Simulation summary

Calculations on Li₂Mn₄N₃ [P2₁/c, No. 14] with r2SCAN+DMFT at 600 K yield a share of a single magnetic ion species in the poorer gap edge's states by dynamical mean field theory (DMFT) of 0.00 % and an average long-lived magnetic moment of the Mn atoms from DMFT of 3.59 Bohr magnetons.